r2SCAN with HSE06 band edges run on CoAsS (Pmn21, #31), O atom occupying a S lattice site (O_{S}), defect formation energy minimized over growth conditions finished: formation energy with Fermi level in mid gap = 1.11 eV
r2SCAN with HSE06 band edges run on Sc11Nb3O24 (P1), Er on Sc's site, site 1a at 0.04 0.39 0.57, in the growth that favours it most (remark: further charges may be stable) finished: formation energy with Fermi level in mid gap = 0.56 eV
r2SCAN with HSE06 band edges run on yttrium copper sulfide YCuS2 (Pnma, #62), Cu-on-Y antisite (Cu_{Y}), defect formation energy minimized over growth conditions finished: formation energy with Fermi level in mid gap = 0.29 eV
r2SCAN with HSE06 band edges run on Cu2CdSiSe2S2 (C2), Al on Si's site, in the growth that favours it most finished: formation energy with Fermi level in mid gap = 0.44 eV
r2SCAN with HSE06 band edges run on silver cadmium phosphide Ag2Cd3P10 (R3m, #160), As atom occupying a P lattice site (As_{P}), 9b position, fractional coordinates 0.18, 0.82, 0.24, optimal growth conditions for forming the defect finished: formation energy with Fermi level in mid gap = 0.09 eV
r2SCAN+rVV10 with HSE06 band edges run on gallium aluminum antimonide GaAl4Sb5 (Imm2, #44), Sb vacancy (V_{Sb}), 2b position, fractional coordinates 0, 0.5, 0.75, optimal growth conditions for forming the defect (remark: further charges may be stable) finished: formation energy with Fermi level in mid gap = 2.83 eV
r2SCAN+rVV10 with HSE06 band edges run on C6H5K2NaO7 (P-1, #2), H vacancy (V_{H}), 2i, frac. coords. 0.28 0.7 0.89, atomic μ fixed by the host's decomposition phases (remark: further charges may be stable) finished: formation energy with Fermi level in mid gap = 1.57 eV
r2SCAN+rVV10 with HSE06 band edges run on AgIn2AsS2 (I-4m2, #119), In vacancy (V_{In}), defect formation energy minimized over growth conditions (remark: further charges may be stable) finished: formation energy with Fermi level in mid gap = 2.51 eV